Computed values

tetragonal Cu₂InAlTe₄ (No. 82), substitutional iron impurity at the aluminum site | r²SCAN+rVV10, against HSE06's band edges | acceptor level position above Ev: 0.67 eV | deepest defect energy level (above the VBM or below the CBM, whichever is closer): 0.67 eV